Simulation summary

crystal; symmetry; functional; result
CaC2-type lutetium dicarbide; -; r2SCAN meta-GGA; "nearest neighbours (C–C) 1.30 Å; nearest neighbours (Lu–C) 2.36 Å"
TaCo4Au; F-43m; r2SCAN meta-GGA; "nearest neighbours (Co–Co) 2.37 Å; nearest neighbours (Ta–Co) 2.79 Å; nearest neighbours (Co–Au) 2.80 Å"
Ba2Au3Ga4Si; P-4m2; r2SCAN meta-GGA; "nearest neighbours (Au–Ga) 2.65 Å; nearest neighbours (Ga–Si) 2.66 Å; nearest neighbours (Ba–Ga) 3.49 Å"
Co₂Ga₃; P3̄m1; r2SCAN meta-GGA; nearest neighbours (Co–Ga) 2.40 Å